Ga4Al2N3P3 in P2, No. 3; WC; calculated electronic gap between occupied and empty levels: 0.000 eV
In2Ga5As5Sb2 in Cm, No. 8, Ga-site Sn (site 5 of 5), 1 in every 15 substituted; vdW-DF-cx; calculated electronic gap between occupied and empty levels: 0.000 eV
paratellurite (tellurium dioxide), Te-site Cr, 1 in every 8 substituted; RS-DDH (remark: doubtful); calculated electronic gap between occupied and empty levels: 3.148 eV
ScAl5N6 in P3m1, neutral Al vacancy (site 3 of 5), 48-atom cell; r²SCAN; calculated electronic gap between occupied and empty levels: 0.718 eV
K3HWOS4 in Pmn2_1, No. 31, W-site Nb, 1 in every 4 substituted; CAM-B3LYP; calculated electronic gap between occupied and empty levels: 3.400 eV; net spin magnetic moment per cell: 1 μ_B; maximum atom-resolved spin moment: 0.281 μ_B
RhFeNi2O6 in R3, No. 146, Rh-site Pd, 1 in every 4 substituted; r²SCAN; calculated electronic gap between occupied and empty levels: 0.000 eV
Zn5SSe3Te in R3m, No. 160, S-site As, 1 in every 4 substituted; DSH; calculated electronic gap between occupied and empty levels: 0.000 eV
juangodoyite Na2CuC2O6 in P21/c; HSE; calculated electronic gap between occupied and empty levels: 3.739 eV; maximum atom-resolved spin moment: 0.745 μ_B
AgAlSnSe4 in Imma, neutral Al-on-Ag antisite, 28-atom cell; r²SCAN; calculated electronic gap between occupied and empty levels: 0.000 eV
MgCd5Se4Te2 in P3m1, No. 156, Se-site Bi (site 3 of 4), 1 in every 12 substituted; HSE12s; calculated electronic gap between occupied and empty levels: 0.000 eV
In5Al3PSb7 in Pm, No. 6, neutral vacant In site (site 4 of 5), 32 atoms/cell; vdW-DF2; calculated electronic gap between occupied and empty levels: 0.000 eV